DFT results

formula	symmetry	method	result
KTc(SO₄)₂	R3̄	r²SCAN	unit cell volume (hexagonal axes) 479.2 Å³; number of formula units Z 3
Ti₃WZn₂	P4/mmm	r²SCAN	conventional cell volume (Z = 1) 93.82 Å³
InGa₅PAs₅	Cm	GFN1-xTB (tight binding)	unit cell volume 573.5 Å³; number of atoms in the cell 24
PdIn₂	Fm3̄m	PBEsol	unit cell volume 256.7 Å³; number of atoms in the cell 12